DFT results

Crystal, Space group, System, Functional, Specific surface energy [J m⁻²]
Ag3Al5S9(100) surface, No. 1, -, r2SCAN+rVV10, 0.35
NaS3Sc2(01-12) surface, No. 164, -, r2SCAN+rVV10, 0.68
KS2Sb(110) surface, No. 15, -, r2SCAN+rVV10, 0.27
Al5LaY4(101) surface, No. 123, 10.6 Å thick, r2SCAN, 1.36